We ran DFT-PBEsol on CuScO2 (C2/m) and found that its Grüneisen constant γ at 300 K is 0.345, its constant-pressure heat capacity (Cp) at 300 K is 78.80 J/(mol K) and its S(298.15 K) is 89.68 J/(mol K).
When β-Y2Si2O7 (C2/m) is calculated with DFT-PBEsol, the Grüneisen constant γ at 300 K is 0.205, the constant-pressure heat capacity (Cp) at 300 K is 190.4 J/(mol K) and the S(298.15 K) is 186.9 J/(mol K).
When ordered Mg$_{0.75}$Hg$_{0.25}$Te (P-43m, No. 215) is calculated with DFT-PBEsol, the Grüneisen constant γ at 300 K is 0.333, the constant-pressure heat capacity (Cp) at 300 K is 47.50 J/(mol K) and the S(298.15 K) is 85.08 J/(mol K).